Computed values

- TiAl₃/3C-SiC(110): r2SCAN with HSE06 band edges (remark: this method failed its lab check) Φ_Bn 0.63 eV, Φ_Bp 1.59 eV
- IrGe/Ge(111): r2SCAN with HSE06 band edges Φ_Bn 0.692 eV, Φ_Bp -0.0390 eV
- Ni₃Sb/GaN(10-10): r2SCAN with HSE06 band edges (remark: this method failed its lab check) Φ_Bn 1.17 eV, Φ_Bp 1.98 eV
- film of hexagonal Zr(0001) on chalcopyrite CaGeN₂(001): r2SCAN+rVV10 with HSE06 band edges (remark: this method failed a lab check: a barrier's change between two metals on one substrate) Φ_Bn 1.71 eV, Φ_Bp 2.30 eV
- monolayer SnS on AuAl2(111): r2SCAN+rVV10 with HSE06 band edges (remark: the sheet didn't stay whole; this method failed a lab check: a barrier's change between two contacts, against spectra) Φ_Bn 0.841 eV, Φ_Bp 1.30 eV
- film of monoclinic TaS₃(10-1) on rhombohedral CdCl₂(0001): r2SCAN+rVV10 with HSE06 band edges (remark: this method failed a lab check: a barrier's change between two metals on one substrate) Φ_Bn 0.95 eV, Φ_Bp 3.91 eV
- Bi(0001)/MgSiN₂(010) stack: r2SCAN+rVV10 with HSE06 band edges Φ_Bn 3.26 eV
- V3Si on Si(111), with segregated Se: r2SCAN with HSE06 band edges (remark: this method failed its lab check) Φ_Bn 0.58 eV, Φ_Bp 0.54 eV